Calculated properties

Q: What does PBEsol+DMFT give for Ruddlesden–Popper Sr$_{3}$V$_{2}$O$_{7}$?
A: The Sommerfeld coefficient γ is 15.94 mJ/(mol K²).

Q: What does PBEsol+DMFT give for trigonal W$_{3}$NbC$_{2}$Si$_{2}$ in P3m1, No. 156?
A: The Sommerfeld coefficient γ is 8.536 mJ/(mol K²).

Task: estimate the PBEsol+DMFT result for WTiS2Se2 in P3m1.
Answer: Sommerfeld coefficient γ 3.342 mJ/(mol K²)

Task: estimate the PBEsol+DMFT result for Ti3Bi in Pm-3n.
Answer: Sommerfeld coefficient γ 25.604 mJ/(mol K²)

Q: What does PBEsol+DMFT give for orthorhombic TaTiSi in Fmmm, No. 69?
A: The Sommerfeld coefficient γ is 4.827 mJ/(mol K²).

Q: What does PBEsol+DMFT give for tetragonal BaNi$_{2}$As$_{2}$ in I4/mmm, No. 139 (on the lattice of BaRu2As2)?
A: The Sommerfeld coefficient γ is 10.480 mJ/(mol K²).

Task: estimate the PBEsol+DMFT result for PrRhSi in P4/nmm.
Answer: Sommerfeld coefficient γ 5.601 mJ/(mol K²)

Task: estimate the PBEsol+DMFT result for MnCo in Pmma.
Answer: Sommerfeld coefficient γ 7.394 mJ/(mol K²)

Task: estimate the PBEsol+DMFT result for WMoIrAl in Pmmm.
Answer: Sommerfeld coefficient γ 4.920 mJ/(mol K²)

Task: estimate the PBEsol+DMFT result for tetragonal Pd$_{4}$Pt$_{4}$SiGe$_{3}$ in I4mm, No. 107.
Answer: Sommerfeld coefficient γ 3.82 mJ/(mol K²)

Task: estimate the PBEsol+DMFT result for tetragonal NiCo$_{2}$Ge$_{2}$ in P4/mbm, No. 127.
Answer: Sommerfeld coefficient γ 12.290 mJ/(mol K²)

Task: estimate the PBEsol+DMFT result for B2 WMo.
Answer: Sommerfeld coefficient γ 2.924 mJ/(mol K²)

Task: estimate the PBEsol+DMFT result for ZrTaFe2 in P4/mmm.
Answer: Sommerfeld coefficient γ 25.936 mJ/(mol K²)

Task: estimate the PBEsol+DMFT result for rhombohedral TiAlN$_{2}$ in R-3m, No. 166.
Answer: Sommerfeld coefficient γ 3.800 mJ/(mol K²)

Task: estimate the PBEsol+DMFT result for tetragonal AuNi$_{2}$VS$_{4}$ in P-42m, No. 111.
Answer: Sommerfeld coefficient γ 64.768 mJ/(mol K²)

Q: What does PBEsol+DMFT give for tetragonal TiAu$_{5}$As in P4/mmm, No. 123?
A: The Sommerfeld coefficient γ is 18.445 mJ/(mol K²).